Task: estimate the r²SCAN result for the Mössbauer hyperfine parameters of 189Os in Ba2PdOsO6 (barium palladium osmium oxide) (No. 12).
Answer: Os isomer shift relative to a ¹⁸⁹Ir source -0.87 mm/s

Q: What does r²SCAN+rVV10 give for the Mössbauer hyperfine parameters of 189Os in BaOs2O8 (barium osmium oxide) (No. 12)?
A: The Os isomer shift relative to a ¹⁸⁹Ir source is -2.74 mm/s.

Task: estimate the r²SCAN result for the Mössbauer hyperfine parameters of 189Os in intermetallic Ta5Tc4Os (No. 123).
Answer: Os isomer shift relative to a ¹⁸⁹Ir source -0.72 mm/s

Task: estimate the r²SCAN+rVV10 result for the 189Os Mössbauer spectrum of La6NiOs2Br3 (C2/m).
Answer: Os isomer shift relative to a ¹⁸⁹Ir source -3.32 mm/s

Q: What does r²SCAN give for the Mössbauer hyperfine parameters of 189Os in CaScOsO6 (calcium scandium osmium oxide) (No. 163)?
A: The Os isomer shift relative to a ¹⁸⁹Ir source is -1.81 mm/s.

Task: estimate the r²SCAN+rVV10 result for the Mössbauer hyperfine parameters of 189Os in Cs4Pr6OsI13 (cesium praseodymium osmium iodide) (No. 12).
Answer: Os isomer shift relative to a ¹⁸⁹Ir source -2.86 mm/s

Q: What does r²SCAN give for the Mössbauer hyperfine parameters of 189Os in intermetallic Sc4OsCu2Ga (No. 166)?
A: The Os isomer shift relative to a ¹⁸⁹Ir source is -1.82 mm/s.